Simulation summary

| Crystal | Symmetry | Method | Remark | Net moment per formula unit [μB] |
|---|---|---|---|---|
| cubic HfFe₄Cu | F4̄3m | r²SCAN | - | 8.93 |
| trigonal Cd₂Al₄Cr₆Te₁₅ | P31m | r2SCAN+rVV10 | the magnetic order is undecided | 22.00 |
| orthorhombic Cr₂OSBr₂ | Pmm2 | PBE | another spin order may be lower | 6.0 |
| ScZrGe | I4/mmm | r²SCAN | - | 0.00 |